Calculated properties

| Compound | Symmetry | Functional | Remark | Result |
|---|---|---|---|---|
| Pt2TeSe3 | C2/m | r²SCAN + SOC | The undoped crystal's own electrons and holes change the coefficient by 10 μV/K or more up to 10²⁰ per cm³ at 300 K, up to 10²⁰ at 600 K and up to 10²¹ at 900 K, and the second set's often at heavier doping and lower temperature too. Those values, of which some even have their sign reversed, hang on the gap, and on giving electrons and holes the same relaxation time. r2SCAN usually makes a gap too narrow. HSE06 gives these bands a gap of 0.30 eV | undoped Seebeck coefficient (third, 300 K) 107 μV/K; undoped Seebeck coefficient (third, 600 K) -26 μV/K; undoped Seebeck coefficient (third, 900 K) -79 μV/K |
| MgMo3S4 | P-1 | r²SCAN + SOC | The undoped crystal's own electrons and holes change the coefficient by 10 μV/K or more up to 10¹⁸ per cm³ at 900 K, and the second set's often at heavier doping and lower temperature too. Those values hang on the gap, and on giving electrons and holes the same relaxation time. r2SCAN usually makes a gap too narrow. HSE06 gives these bands a gap of 1.89 eV | undoped Seebeck coefficient (900 K) -283 μV/K |
| Ca3SbAs | Pmmn | HSE06 + SOC | - | undoped Seebeck coefficient (900 K) -142 μV/K |
| InGaO2 | R-3m | r²SCAN + SOC | The undoped crystal's own electrons and holes change the coefficient by 10 μV/K or more up to 10¹⁹ per cm³ at 300 K, up to 10²⁰ at 600 K and up to 10²⁰ at 900 K, and the second set's often at heavier doping and lower temperature too. Those values hang on the overlap, and on giving electrons and holes the same relaxation time. r2SCAN can close a real gap. HSE06 gives these bands a gap of 0.05 eV | undoped Seebeck coefficient (a, 300 K) 50 μV/K; undoped Seebeck coefficient (a, 600 K) 54 μV/K; undoped Seebeck coefficient (a, 900 K) 44 μV/K; undoped Seebeck coefficient (c, 300 K) -184 μV/K; undoped Seebeck coefficient (c, 600 K) -223 μV/K; undoped Seebeck coefficient (c, 900 K) -233 μV/K |
| Lu3BC3 | Cmcm | r²SCAN + SOC | The undoped crystal's own electrons and holes change the coefficient by 10 μV/K or more up to 10²¹ per cm³ at 300 K, up to 10²¹ at 600 K and up to 10²¹ at 900 K, and the second set's often at heavier doping and lower temperature too. Those values, of which some even have their sign reversed, hang on the overlap, and on giving electrons and holes the same relaxation time. r2SCAN can close a real gap | undoped Seebeck coefficient (c, 300 K) -32 μV/K; undoped Seebeck coefficient (c, 600 K) -57 μV/K; undoped Seebeck coefficient (c, 900 K) -77 μV/K |
| Ba2Mg2As3 | C2/m | r²SCAN + SOC | The undoped crystal's own electrons and holes change the coefficient by 10 μV/K or more up to 10¹⁸ per cm³ at 600 K and up to 10¹⁹ at 900 K, and the second set's often at heavier doping and lower temperature too. Those values hang on the gap, and on giving electrons and holes the same relaxation time. r2SCAN usually makes a gap too narrow | undoped Seebeck coefficient (best conducting, 300 K) -25 μV/K; undoped Seebeck coefficient (best conducting, 600 K) -21 μV/K; undoped Seebeck coefficient (best conducting, 900 K) -12 μV/K; undoped Seebeck coefficient (second, 300 K) -354 μV/K; undoped Seebeck coefficient (second, 600 K) -152 μV/K |
| Ca5P8 | C2/m | r²SCAN + SOC | - | undoped Seebeck coefficient (900 K) -326 μV/K |
| ZnWO4 | P21/c | r²SCAN + SOC | The undoped crystal's own electrons and holes change the coefficient by 10 μV/K or more up to 10¹⁸ per cm³ at 900 K, and the second set's often at heavier doping and lower temperature too. Those values hang on the gap, and on giving electrons and holes the same relaxation time. r2SCAN usually makes a gap too narrow. HSE06 gives these bands a gap of 2.03 eV | undoped Seebeck coefficient (best conducting, 600 K) -428 μV/K; undoped Seebeck coefficient (best conducting, 900 K) -347 μV/K; undoped Seebeck coefficient (second, 600 K) -474 μV/K; undoped Seebeck coefficient (second, 900 K) -382 μV/K; undoped Seebeck coefficient (third, 600 K) 906 μV/K; undoped Seebeck coefficient (third, 900 K) 730 μV/K |
| weberite-type Ag2Te2O7 | - | r²SCAN + SOC | The undoped crystal's own electrons and holes change the coefficient by 10 μV/K or more up to 10²¹ per cm³ at 300 K, up to 10²¹ at 600 K and up to 10²¹ at 900 K, and the second set's often at heavier doping and lower temperature too. Those values, of which some even have their sign reversed, hang on the overlap, and on giving electrons and holes the same relaxation time. r2SCAN can close a real gap. HSE06 gives these bands a gap of 0.65 eV; The holes are so heavy that they may hop rather than move in bands, which the calculation assumes | undoped Seebeck coefficient (300 K) -67 μV/K; undoped Seebeck coefficient (600 K) -81 μV/K; undoped Seebeck coefficient (900 K) -88 μV/K |
| Ca2ZnP2 | Cmc21 | HSE06 + SOC | - | undoped Seebeck coefficient (900 K) -315 μV/K |
| Zn2Ge2AsP3 | C2 | HSE06 + SOC | - | undoped Seebeck coefficient (best conducting, 900 K) -104 μV/K; undoped Seebeck coefficient (second, 900 K) -35 μV/K; undoped Seebeck coefficient (third, 900 K) -52 μV/K |
| CaRhIn4 | Pmma | r²SCAN + SOC | The undoped crystal's own electrons and holes change the coefficient by 10 μV/K or more up to 10²¹ per cm³ at 300 K, up to 10²¹ at 600 K and up to 10²¹ at 900 K, and the second set's often at heavier doping and lower temperature too. Those values, of which some even have their sign reversed, hang on the overlap, and on giving electrons and holes the same relaxation time. HSE06 gives these bands no gap | undoped Seebeck coefficient (c, 300 K) 0 μV/K; undoped Seebeck coefficient (c, 600 K) 0 μV/K; undoped Seebeck coefficient (c, 900 K) 0 μV/K |